Simulation summary

1. Mo2NbTa2Ti4 (space group P-1, no. 2): r2SCAN plasma frequency 3.93 eV, rms Fermi velocity 2.95 ×10⁵ m/s, resistivity times mean free path 10.3 ×10⁻¹⁶ Ω m², lowest plasma frequency 3.55 eV, highest plasma frequency 4.54 eV, resistivity times mean free path along best axis 7.92 ×10⁻¹⁶ Ω m²
2. PtFeO4 (space group I4_1md, no. 109): r²SCAN+U plasma frequency 1.07 eV, rms Fermi velocity 1.45 ×10⁵ m/s, resistivity times mean free path 69.4 ×10⁻¹⁶ Ω m², lowest plasma frequency 0.79 eV, highest plasma frequency 1.19 eV, resistivity times mean free path along best axis 57.8 ×10⁻¹⁶ Ω m²
3. Al3Au4MgLa2 (space group P-4m2, no. 115): r2SCAN plasma frequency 4.02 eV, rms Fermi velocity 4.61 ×10⁵ m/s, resistivity times mean free path 15.2 ×10⁻¹⁶ Ω m², lowest plasma frequency 2.51 eV, highest plasma frequency 4.59 eV, resistivity times mean free path along best axis 11.8 ×10⁻¹⁶ Ω m²
4. Bi3Rh2Mg8 (space group Cmmm, no. 65): r2SCAN plasma frequency 3.26 eV, rms Fermi velocity 5.68 ×10⁵ m/s, resistivity times mean free path 28.4 ×10⁻¹⁶ Ω m², lowest plasma frequency 2.09 eV, highest plasma frequency 3.86 eV, resistivity times mean free path along best axis 22.2 ×10⁻¹⁶ Ω m²
5. AlPt2Pd8 (space group C2/m, no. 12): r2SCAN plasma frequency 4.01 eV, rms Fermi velocity 2.72 ×10⁵ m/s, resistivity times mean free path 10.3 ×10⁻¹⁶ Ω m², lowest plasma frequency 3.72 eV, highest plasma frequency 4.22 eV, resistivity times mean free path along best axis 9.21 ×10⁻¹⁶ Ω m²
6. Zn6Hf5Mg (space group Immm, no. 71): r2SCAN plasma frequency 2.67 eV, rms Fermi velocity 3.03 ×10⁵ m/s, resistivity times mean free path 22.7 ×10⁻¹⁶ Ω m², lowest plasma frequency 1.94 eV, highest plasma frequency 3.07 eV, resistivity times mean free path along best axis 17.6 ×10⁻¹⁶ Ω m²
7. Rh4ZrMg3 (space group P4/mmm, no. 123): r2SCAN plasma frequency 5.04 eV, rms Fermi velocity 6.46 ×10⁵ m/s, resistivity times mean free path 12.9 ×10⁻¹⁶ Ω m², lowest plasma frequency 5.01 eV, highest plasma frequency 5.06 eV, resistivity times mean free path along best axis 12.7 ×10⁻¹⁶ Ω m²
8. RhSrO3 (space group Cmcm, no. 63): r2SCAN plasma frequency 1.65 eV, rms Fermi velocity 2.11 ×10⁵ m/s, resistivity times mean free path 43.5 ×10⁻¹⁶ Ω m², lowest plasma frequency 0.47 eV, highest plasma frequency 2.21 eV, resistivity times mean free path along best axis 29.8 ×10⁻¹⁶ Ω m²
9. Pt2Ca3As4 (space group C2/m, no. 12): r2SCAN plasma frequency 3.42 eV, rms Fermi velocity 5.27 ×10⁵ m/s, resistivity times mean free path 25.4 ×10⁻¹⁶ Ω m², lowest plasma frequency 1.79 eV, highest plasma frequency 4.67 eV, resistivity times mean free path along best axis 15.6 ×10⁻¹⁶ Ω m²
10. AuPdY (space group I4mm, no. 107): r2SCAN plasma frequency 4.25 eV, rms Fermi velocity 5.45 ×10⁵ m/s, resistivity times mean free path 15.7 ×10⁻¹⁶ Ω m², lowest plasma frequency 4.04 eV, highest plasma frequency 4.64 eV, resistivity times mean free path along best axis 12.8 ×10⁻¹⁶ Ω m²
11. Sn5Ni10P3 (space group P-1, no. 2): r2SCAN plasma frequency 2.73 eV, rms Fermi velocity 3.26 ×10⁵ m/s, resistivity times mean free path 23.3 ×10⁻¹⁶ Ω m², lowest plasma frequency 2.21 eV, highest plasma frequency 3.19 eV, resistivity times mean free path along best axis 18.4 ×10⁻¹⁶ Ω m²
12. GaAu3Mn (space group Cmcm, no. 63): r2SCAN plasma frequency 5.30 eV, rms Fermi velocity 8.94 ×10⁵ m/s, resistivity times mean free path 16.3 ×10⁻¹⁶ Ω m², lowest plasma frequency 2.79 eV, highest plasma frequency 6.21 eV, resistivity times mean free path along best axis 11.7 ×10⁻¹⁶ Ω m²
13. Sn4Ir3RhLa2 (space group P-4m2, no. 115): r2SCAN plasma frequency 3.67 eV, rms Fermi velocity 4.57 ×10⁵ m/s, resistivity times mean free path 17.8 ×10⁻¹⁶ Ω m², lowest plasma frequency 2.09 eV, highest plasma frequency 4.24 eV, resistivity times mean free path along best axis 13.5 ×10⁻¹⁶ Ω m²
14. Ag4RhSc5 (space group P4/mmm, no. 123): r2SCAN plasma frequency 4.90 eV, rms Fermi velocity 5.13 ×10⁵ m/s, resistivity times mean free path 10.9 ×10⁻¹⁶ Ω m², lowest plasma frequency 4.20 eV, highest plasma frequency 5.21 eV, resistivity times mean free path along best axis 9.85 ×10⁻¹⁶ Ω m²
15. Hf4TiPd (space group P4/mmm): r2SCAN plasma frequency 3.16 eV, rms Fermi velocity 2.64 ×10⁵ m/s, resistivity times mean free path 14.8 ×10⁻¹⁶ Ω m², lowest plasma frequency 2.81 eV, highest plasma frequency 3.33 eV, resistivity times mean free path along best axis 13.1 ×10⁻¹⁶ Ω m²
16. Sn2Zr6C (space group Fm-3m, no. 225): r2SCAN plasma frequency 1.47 eV, rms Fermi velocity 2.49 ×10⁵ m/s, resistivity times mean free path 63.8 ×10⁻¹⁶ Ω m²